Computed values

[r2SCAN+U] orthorhombic Sr₂CoRhO₅ (Cmc2₁, No. 36), (010)-oriented surface, top layer a half-occupied layer of O, then Co: m_loc of the uppermost O sites = 0.41 Bohr magnetons, m_loc of the uppermost Co sites = 2.63 Bohr magnetons